Simulation summary

formula  symmetry  theory  unit-cell volume (Z = 2) [Å³]  volume per atom [Å³]
TaTiMo2  Cmmm, no. 65  optPBE-vdW  132.4  16.55